{"compound": "diamond (carbon)", "system": "B_C-Si_C associate", "method": "HSE06 hybrid DFT", "charge-state transition level (+/0) referenced to the VBM [eV]": 0.35, "charge-state transition level (+/0) under the CBM [eV]": 4.95, "charge-state transition level (0/−) referenced to the VBM [eV]": 1.50, "charge-state transition level (0/−) under the CBM [eV]": 3.80}
{"compound": "orthorhombic GaZnON", "space_group": "Pca2_1", "system": "Va_Zn", "method": "HSE06 hybrid DFT", "charge-state transition level (−/2−) referenced to the VBM [eV]": 1.92, "charge-state transition level (−/2−) under the CBM [eV]": 0.76}